Calculations on F-43m AlSb(100) on Pnnm FeAs2(101) with r²SCAN+rVV10 yield an interfacial work of separation of 2.06 J/m², a closest atomic contact across the interface of 2.46 angstrom and an interfacial dipole of 0.496 eV. Calculations on CrSiSe3 (R-3) with LDA (remark: doubtful: it includes the strain energy of another functional's geometry) yield a ΔH_f of -0.39 eV per atom. Calculations on the Pd3Pb–ZnO(000-1) interface with r²SCAN with HSE06 band edges (remark: this method failed its lab check) yield a Schottky barrier to the conduction band of 0.75 eV and a Schottky barrier to the valence band of 1.75 eV. Calculations on ScAs(100) [Fm-3m]/Ir(100) [Fm-3m] with r²SCAN+rVV10 yield an interfacial work of separation of 3.86 J/m², a closest atomic contact across the interface of 2.59 angstrom and a contact potential difference of -1.40 eV. With HSE06 + spin-orbit coupling, we obtain for CB electrons in tetragonal LaGaO3 (I4/mcm, no. 140) a highest power factor normalised by the relaxation time at 900 K with a Seebeck coefficient of magnitude no less than 100 microvolts per K of 17 ×10¹⁰ W/(m K² s). With PBEsol, we obtain for orthorhombic WMo2NbC4 (Imm2, no. 44) a mean density of states in a window of roughly ±0.4 eV centred on E_F of 0.411 states/eV per atom. Calculations on orthorhombic K2MgSiO4 (Pca21, no. 29) with HSE06 yield a theoretical bandgap of 5.99 eV. Calculations on tetragonal RbNaS (P4/nmm, no. 129) with HSE06 yield a theoretical bandgap of 3.47 eV.